* Ca₅MnN₅ [Pbcm, No. 57]: r2SCAN density of states effective mass for electrons 2.2 m₀, effective density of states in the conduction band at 300 K 8e+19 cm^-3, energy difference from the first conduction band to the next with the same spin 0.18 eV, hole eff. mass 8.9 m₀, valence-band density-of-states effective mass 8.2 m₀, valence band effective density of states N_v at 300 K 5.8e+20 cm^-3
* Mn₃Fe₉Co₂Ni [Cm, No. 8]: HSE06 net magnetization 2.7 Bohr magnetons per atom